First-principles data

Q: What does r²SCAN+rVV10 give for C15H9ClO [P21]?
A: The splitting of the top two valence bands is 0.00 eV.

Task: estimate the r²SCAN+D3(BJ) result for TiNbSSe3 [P3m1].
Answer: lowest ω_opt(Γ) (< 0 if imaginary) 23.45 cm⁻¹

Task: estimate the HSE06 result for the point defect Sc_Hf in PdHfSi [Pnma] (1 in 8) (remark: doubtful: it includes the strain energy of another functional's geometry).
Answer: substitution energy E_sub 0.00 eV

Q: What does r²SCAN+rVV10 give for SnLa2SrO [P4/mmm]?
A: The compression modulus is 68 GPa.

Q: What does PET-OMAD-S (machine-learned potential) give for Ga3In2P3As2 [R3m]?
A: The Voigt–Reuss–Hill shear modulus is 33.60 GPa, the Young's modulus (Voigt–Reuss–Hill average) is 86.12 GPa, the second-order elastic constant C11 is 115.5 GPa, the second-order elastic constant C12 is 42.88 GPa, the second-order elastic constant C13 is 35.26 GPa and the second-order elastic constant C33 is 134.6 GPa.

Q: What does r²SCAN with HSE06 band edges give for interstitial Se in Ca5SeS4 [C2/m] (in the growth that favours it most)?
A: The formation energy E_f of the defect with charge +2 for a Fermi level at the top of the valence band is 1.82 eV, the formation energy E_f of the defect with charge +1 for a Fermi level at the top of the valence band is 2.20 eV and the formation energy E_f of the defect with charge -1 for a Fermi level at the top of the valence band is 6.12 eV.

Task: estimate the r²SCAN result for AlScLi2S4 [Imma].
Answer: b-axis electron effective mass 0.66 m_0, effective electron mass in the c direction 0.85 m_0 and electron effective mass m_e* along the a direction 0.99 m_0

Task: estimate the r²SCAN+rVV10 result for the (10-11) La5Sb3 surface [P63/mcm] (outermost layer half a layer of La, subsurface Sb, La, LaSb, La, Sb, 2 La and Sb).
Answer: E_vac − E_F 2.88 eV

Task: estimate the r²SCAN result for Y6CN2 [C2/m].
Answer: compression modulus 76 GPa

Q: What does r²SCAN give for IrTa [P4/mmm]?
A: The nearest-neighbour Ta–Ir distance is 2.80 Å.

Task: estimate the r²SCAN+rVV10 result for C10H13N3O [P-1].
Answer: ΔH_f -0.13 eV atom⁻¹

Task: estimate the r²SCAN result for Co2Al3 [I4/mmm].
Answer: principal component of the electric field gradient at the cobalt site -1.92 ×10²¹ V/m², asymmetry parameter η of the Co EFG tensor 0.00, Co quadrupolar coupling magnitude 19.5 MHz and maximum cobalt nuclear quadrupole resonance (NQR) frequency 4.17 MHz

Q: What does r²SCAN give for Al2GaY8 [C2/m]?
A: The mean Bader charge on yttrium atoms is 0.98 e, the mean Bader charge on gallium atoms is -2.70 e and the mean Bader charge on aluminum atoms is -2.58 e.

Q: What does r²SCAN give for K3IO5 [P4/nmm]?
A: The nearest-neighbour I–O distance is 1.80 Å and the nearest-neighbour K–O distance is 2.51 Å.

Task: estimate the r²SCAN result for Fe3VSc2 [P63/mmc].
Answer: Re(ε) at 633 nm -0.08 and imaginary part of the dielectric constant at a wavelength of 633 nm 21

Q: What does r²SCAN+SOC give for CdNaSb [Pnma] (remark: The undoped crystal's own electrons and holes change the coefficient by 10 μV/K or more up to 10¹⁸ per cm³ at 300 K, up to 10¹⁹ at 600 K and up to 10²⁰ at 900 K, and the second set's often at heavier doping and lower temperature too. Those values, of which some even have their sign reversed, hang on the gap, and on giving electrons and holes the same relaxation time. r2SCAN usually makes a gap too narrow. HSE06 gives these bands a gap of 0.43 eV)?
A: The intrinsic c-axis thermopower at 300 K is -415 μV K⁻¹, the intrinsic c-axis thermopower at 600 K is -249 μV K⁻¹ and the intrinsic c-axis thermopower at 900 K is -201 μV K⁻¹.

Task: estimate the r²SCAN result for the (10-10) AuMg3 surface [P63/mmc] (outermost layer 2 Mg, subsurface Mg2Au).
Answer: E_vac − E_F 3.45 eV

Q: What does r²SCAN+SOC give for InHCl4 [C2/c]?
A: The VB spin splitting is 0.00 meV, the valence-band spin-splitting constant is 0.00 eV Å, the spin splitting Δ_CB is 0.00 meV and the spin-splitting parameter α of the conduction band is 0.00 eV Å.

Task: estimate the r²SCAN+rVV10 result for InAg2TlSe4 [I-4].
Answer: CIELAB lightness L* 56, a* coordinate in CIELAB color space 4, CIELAB b* (+ yellow, − blue) -4 and C*_ab 6

Task: estimate the r²SCAN+rVV10 result for KNa(SH)2 [C2/m].
Answer: Na quadrupolar coupling magnitude 1.09 MHz, maximum sodium nuclear quadrupole resonance (NQR) frequency 0.550 MHz, principal component of the electric field gradient at the hydrogen site 2.16 ×10²¹ V/m², asymmetry parameter η of the H EFG tensor 0.01, H quadrupolar coupling magnitude 0.149 MHz and maximum hydrogen nuclear quadrupole resonance (NQR) frequency 0.112 MHz

Task: estimate the r²SCAN result for X1-thulium oxyorthosilicate (at 600 K).
Answer: median mean free path of heat-carrying phonons 16 nm, median group velocity of heat-carrying phonons 2.7 km/s and median phonon scattering time for heat-carrying modes 5.1 ps

Q: What does r²SCAN give for AlOsFeNb [F-43m]?
A: The electron effective mass m* is 0.24 m_0.

Task: estimate the SevenNet-l3i5 (machine-learned potential) result for ScNbO4 (scandium niobate) [Cmmm] (+0.8% uniaxial strain along [100]).
Answer: strain energy E_s 1.022 meV/atom and uniaxial stress (tension positive) 3.240 GPa

Task: estimate the HSE06 result for Sn2Rh [I4/mcm].
Answer: mean density of states in a window of roughly ±0.4 eV centred on E_F 0.290 states/eV per atom